At the PBEsol level, ZnNb4Si (space group P4/mcc) shows a logarithmic mean energy of the phonons that couple of 16.9 meV, a London penetration depth without defects of 71 nm, a coherence length without defects of 114 nm, a spread of the superconducting gap over the Fermi surface of 52 % and a product of λ and the phonons' mean square energy of 217 meV².

At the r2SCAN level, vanadium disilicide (space group Fddd) (spin-orbit: if heavy) shows a logarithmic mean energy of the phonons that couple of 33.7 meV and a product of λ and the phonons' mean square energy in r2SCAN, with any correction for spin-orbit coupling of 366 meV².

At the PBEsol level, Ti5ON4 (space group I4/m) shows a logarithmic mean energy of the phonons that couple of 32.6 meV, a London penetration depth without defects of 43 nm, a coherence length without defects of 65 nm, a spread of the superconducting gap over the Fermi surface of 64 % and a product of λ and the phonons' mean square energy of 1001 meV².